When In2Au4YLa5 (space group I4mm) is calculated with HSE06, the volume of the unit cell (Z = 2) is 664.5 Å³ and the volume per atom is 27.69 Å³.

We ran PBEsol on W5V3 (space group Im-3m) and found that its volume of the unit cell (16 atoms) is 233.9 Å³.

We ran SevenNet-l3i5 (machine-learned potential) on Al2LuLaO6 (space group P-3m1) and found that its volume of the unit cell (Z = 1) is 125.1 Å³.

We ran PBEsol+D3 on Hg2SSe (space group P3m1) and found that its volume of the unit cell is 215.0 Å³ and its number of atoms in the cell is 8.

We ran r2SCAN on BiNi2Mn (space group P4/mmm) and found that its volume of the unit cell (4 atoms) is 59.97 Å³.

When GaInSe2 (space group P-6m2) is calculated with MACE-MPA-0+D3(BJ) (machine-learned potential), the volume of the unit cell is 219.8 Å³ and the number of atoms in the cell is 8.

When Ru5LaAs3 (space group Cmcm) is calculated with r2SCAN, the volume of the unit cell (36 atoms) is 615.6 Å³.

We ran MACE-MPA-0 (machine-learned potential) on WNbMo2 (space group Fm-3m) and found that its volume of the unit cell (16 atoms) is 262.4 Å³ and its volume per atom is 16.40 Å³.

When Ga6Al2PAs7 (space group Cm) is calculated with PBE, the volume of the unit cell is 746.0 Å³ and the number of formula units Z is 2.

We ran PET-OMAD-S (machine-learned potential) on AlNb (space group P63/mmc) and found that its volume of the unit cell (Z = 2) is 67.16 Å³ and its volume per atom is 16.79 Å³.

When TlBa2K (space group Fm-3m) is calculated with r2SCAN, the volume of the unit cell is 711.7 Å³ and the number of atoms in the cell is 16.

We ran r2SCAN on Cu4CaAs2 (space group P42/mnm) and found that its volume of the unit cell (14 atoms) is 216.4 Å³.

When Mg3SSe2 (space group P3m1) is calculated with HSE06, the volume of the unit cell (Z = 2) is 300.0 Å³.

When IrFe2 (space group Cmcm) is calculated with MACE-MPA-0 (machine-learned potential) (remark: not the ground state), the volume of the unit cell (12 atoms) is 154.3 Å³.

We ran r2SCAN on GaAlIn2P3As (space group Cm) and found that its volume of the unit cell is 375.9 Å³ and its number of formula units Z is 2.

We ran HSE03 on InZn3LaBa (space group P3m1) and found that its volume of the unit cell is 167.9 Å³ and its number of atoms in the cell is 6.

When NiCo2Fe3 (space group P-3m1) is calculated with PBEsol, the volume of the unit cell (Z = 1) is 66.54 Å³.

When CuAu-I InAlAs2 is calculated with PBEsol, the volume of the unit cell (4 atoms) is 101.6 Å³.

We ran r2SCAN on Pt2CoMo (space group P21/m) and found that its volume of the unit cell is 114.3 Å³ and its number of formula units Z is 2.

We ran PBE on WGeSi (space group Cmcm) and found that its volume of the unit cell (12 atoms) is 174.6 Å³.

When Ga3CoTi2 (space group P63/mmc) is calculated with r2SCAN, the volume of the unit cell (12 atoms) is 172.3 Å³ and the volume per atom is 14.36 Å³.

When Cu3Au5 (space group P4/mmm) is calculated with PBEsol, the volume of the unit cell (Z = 1) is 119.3 Å³.

When VAlTe2O8 (space group P21/c) is calculated with optB86b-vdW, the volume of the unit cell is 614.9 Å³, the number of atoms in the cell is 48 and the volume per atom is 12.81 Å³.

We ran GFN1-xTB (tight binding) on SiC3 (space group Imm2) and found that its volume of the unit cell is 133.7 Å³ and its number of atoms in the cell is 16.

We ran MACE-MPA-0 (machine-learned potential) on CrTaN2 (space group Imm2) and found that its volume of the unit cell (Z = 2) is 77.88 Å³.

When AlGa3P2As2 (space group R3m) is calculated with PET-OMat-S (machine-learned potential), the volume of the unit cell (hexagonal axes) is 534.3 Å³, the number of formula units Z is 3 and the volume per atom is 22.26 Å³.

We ran SevenNet-0+D3(BJ) (machine-learned potential) on Hg5SeTe4 (space group Cm) and found that its volume of the unit cell (20 atoms) is 682.3 Å³.

When orthorhombic lanthanum gallate is calculated with MS2, the volume of the unit cell (Z = 4) is 235.8 Å³ and the volume per atom is 11.79 Å³.

When Ga3Mo3Nb3Ti2Sc (space group Cmm2) is calculated with PBEsol (remark: doubtful: it relaxed to a cell whose proportions differ from the given one's by over 8%), the volume of the unit cell (Z = 2) is 387.0 Å³ and the volume per atom is 16.13 Å³.

When Hg4Te3Se (space group P-43m) is calculated with PBE, the volume of the unit cell (8 atoms) is 283.3 Å³ and the volume per atom is 35.41 Å³.

When AuCuF6 (space group C2) is calculated with PBEsol, the volume of the unit cell is 197.8 Å³, the number of atoms in the cell is 16 and the volume per atom is 12.37 Å³.

When CsFr2Te2 (space group Pnma) is calculated with r2SCAN+rVV10, the volume of the unit cell (Z = 8) is 1995 Å³.